{"compound": "InPd2Sr2", "space_group": "C2/c, monoclinic", "method": "r²SCAN+rVV10", "conventional cell volume [Å³]": 504.8, "number of formula units Z": 4, "volume per atom [Å³]": 25.24}
{"compound": "PtS", "space_group": "P42/mmc", "method": "optB88-vdW", "unit-cell volume (Z = 2) [Å³]": 76.35}
{"compound": "KGeF2I", "space_group": "P21/m, monoclinic", "method": "GGA-PBEsol", "unit-cell volume [Å³]": 273.4, "number of formula units Z": 2}
{"compound": "Pb4Rb3CsBr12", "space_group": "Im-3m, cubic", "method": "HSE", "volume of the conventional unit cell [Å³]": 1682, "number of formula units Z": 2}
{"compound": "yttrium gallium garnet (Ga5Y3O12)", "method": "HSE06+D3", "volume of the conventional unit cell (Z = 8) [Å³]": 1811, "volume per atom [Å³]": 11.32}
{"compound": "La3Ir2", "space_group": "R-3", "method": "r²SCAN", "conventional cell volume (hexagonal axes) [Å³]": 1201, "number of formula units Z": 9}
{"compound": "B2 MgLu", "method": "vdW-DF-cx", "conventional cell volume (Z = 1) [Å³]": 50.02, "volume per atom [Å³]": 25.01}
{"compound": "Hf3ZrS8", "space_group": "R-3m", "method": "r²SCAN+D3(BJ)", "conventional cell volume (hexagonal axes) [Å³]": 821.4, "number of atoms in the cell": 36}
{"compound": "AgNaI6", "space_group": "P-1, triclinic", "method": "GGA-PBEsol", "unit cell volume [Å³]": 327.2, "number of atoms in the cell": 8}
{"compound": "AlAgPtRu", "space_group": "F-43m, cubic", "method": "GGA-PBEsol", "unit cell volume [Å³]": 233.3, "number of formula units Z": 4}
{"compound": "HfTi2C3", "space_group": "I4/mmm, tetragonal", "method": "LDA", "unit cell volume (Z = 2) [Å³]": 126.5}
{"compound": "AuPdBa2P2", "space_group": "Amm2, orthorhombic", "method": "r²SCAN+SOC", "unit-cell volume (12 atoms) [Å³]": 300.4}
{"compound": "SnIn2Tl2I6", "space_group": "C2/m, monoclinic", "method": "r²SCAN+rVV10", "conventional cell volume (22 atoms) [Å³]": 924.9}
{"compound": "Zn3HgSe4", "space_group": "R3m, rhombohedral", "method": "Stillinger-Weber (force field)", "cell volume (hexagonal axes) [Å³]": 576.4, "number of formula units Z": 3, "volume per atom [Å³]": 24.02}
{"compound": "Ga3AlO6", "space_group": "Cm", "method": "GGA-PBEsol", "unit cell volume (20 atoms) [Å³]": 206.8}
{"compound": "LiGaSi", "space_group": "F-43m", "method": "GGA-PBE", "cell volume V (Z = 4) [Å³]": 203.0}
{"compound": "Ir9Pt", "space_group": "P-6m2", "method": "GFN1-xTB (tight binding)", "conventional cell volume (10 atoms) [Å³]": 156.6, "volume per atom [Å³]": 15.66}
{"compound": "GaAl6As6Sb", "space_group": "R3m", "method": "GGA-PBE", "unit cell volume (hexagonal axes) [Å³]": 1028, "number of atoms in the cell": 42, "volume per atom [Å³]": 24.48}
{"compound": "HfTaN2", "space_group": "P-6m2", "method": "GGA-PBE", "cell volume [Å³]": 45.02, "number of formula units Z": 1, "volume per atom [Å³]": 11.25}
{"compound": "Sr2LaO3", "space_group": "P-3m1", "method": "r²SCAN+rVV10", "cell volume V (6 atoms) [Å³]": 101.3}
{"compound": "AlLiSi2O6", "space_group": "C222, orthorhombic", "method": "LDA", "unit cell volume [Å³]": 260.6, "number of formula units Z": 2}
{"compound": "Ca11MoC24", "space_group": "Pm", "method": "r²SCAN", "unit cell volume [Å³]": 553.3, "number of atoms in the cell": 36}
{"compound": "CuNbTi5Ge", "space_group": "Pmm2, orthorhombic", "method": "r²SCAN", "unit-cell volume [Å³]": 126.6, "number of atoms in the cell": 8}
{"compound": "ZnIBr", "space_group": "P2221, orthorhombic", "method": "r²SCAN+rVV10", "unit cell volume [Å³]": 195.2, "number of formula units Z": 2, "volume per atom [Å³]": 32.53}
{"compound": "BiBa2", "space_group": "I4/mmm, tetragonal", "method": "GGA-PBEsol", "cell volume (Z = 4) [Å³]": 514.5}
{"compound": "OsMgSr2O6", "space_group": "Fm-3m, cubic", "method": "GGA-PBEsol", "unit cell volume (40 atoms) [Å³]": 486.4, "volume per atom [Å³]": 12.16}
{"compound": "ordered Ga0.5Al0.5Sb", "space_group": "R3m, rhombohedral", "method": "PET-OMat-S+D3(BJ) (machine-learned potential)", "unit cell volume (hexagonal axes) [Å³]": 347.9, "number of atoms in the cell": 12, "volume per atom [Å³]": 28.99}
{"compound": "cubic SnSrO3", "method": "PBE+D3", "unit-cell volume (5 atoms) [Å³]": 69.92}
{"compound": "Al5NiCo2Ru2", "space_group": "R-3m, rhombohedral", "method": "SevenNet-l3i5 (machine-learned potential)", "unit cell volume (hexagonal axes) [Å³]": 373.9, "number of formula units Z": 3, "volume per atom [Å³]": 12.46}
{"compound": "Sc2ZnGa3", "space_group": "P3m1", "method": "r²SCAN", "unit cell volume (6 atoms) [Å³]": 104.5, "volume per atom [Å³]": 17.41}
{"compound": "LiP3H2", "space_group": "Cc, monoclinic", "method": "r²SCAN", "volume of the conventional unit cell [Å³]": 1229, "number of atoms in the cell": 72, "volume per atom [Å³]": 17.07}
{"compound": "GeSi2C2Sn", "space_group": "P3m1, trigonal", "method": "r²SCAN", "unit cell volume [Å³]": 93.41, "number of atoms in the cell": 6, "volume per atom [Å³]": 15.57}